We ran GW (G0W0@r²SCAN) on TiF3 (space group C2/c) and found that its absolute energy difference between the majority- and minority-spin VBMs is 6.43 eV, its CBM splitting between the two spin channels is 0.70 eV, its spectral weight of the quasiparticle peak at the VBM is 0.55 and its quasiparticle residue at the bottom of the conduction band is 0.59.
We ran r²SCAN on Ir2TaTiSr (space group I-4m2) and found that its principal EFG component Vzz at the Sr site is 4.47 ×10²¹ V/m², its EFG asymmetry parameter η at the Sr site is 0.00, its absolute value of eQV_zz/h at the strontium nucleus is 32.9 MHz, its highest-frequency Sr NQR line is 5.49 MHz, its principal EFG component Vzz at the Ti site is 5.03 ×10²¹ V/m² and its EFG asymmetry parameter η at the Ti site is 0.00.
We ran r²SCAN+U on Hf2FeF11 (space group Ibam) and found that its principal EFG component Vzz at the Fe site is 9.38 ×10²¹ V/m², its EFG asymmetry parameter η at the Fe site is 0.42, its principal EFG component Vzz at the Hf site is -9.89 ×10²¹ V/m², its EFG asymmetry parameter η at the Hf site is 0.73, its absolute value of eQV_zz/h at the hafnium nucleus is 806 MHz and its highest-frequency Hf NQR line is 163 MHz.
When TiCuAgSe3 (space group P21/m) is calculated with r²SCAN, the electron effective mass along b is 0.76 mₑ, the electron effective mass at 3° from [10−1] is 3.1 mₑ and the electron effective mass at 2° from [101] is 7.7 mₑ.